Tl3NpSb2Se6 (C2/m) was studied in r²SCAN+rVV10, where its CBM effective mass equals 0.23 m₀. Within PBEsol, CsKSe (P4/nmm) (on the lattice of CsTlSe) is found to have an optical absorption threshold at 10 per micron of 3.240 eV, an optical reflectivity at a wavelength of 589 nm of 15.74 %, an index of refraction at 589 nm of 2.315, an imaginary part of the refractive index at 589 nm of 0.000, an index of refraction at 193 nm of 1.119 and an imaginary part of the refractive index at 193 nm of 1.046. amorphous Co–Ti (50 at.% Co and 50 at.% Ti) was studied in r2SCAN (remark: a learned potential made the glass), where its density equals 6.64 g/cc. Within r²SCAN+rVV10 and HSE06, Na₆MnSe₄ (P6₃mc, No. 186) is found to have a peak electromechanical coupling k² of the shear thickness mode of 5.1 %, a maximum e31,f of 0.31 C m⁻² and a max. energy harvesting FoM of 1.3 GPa.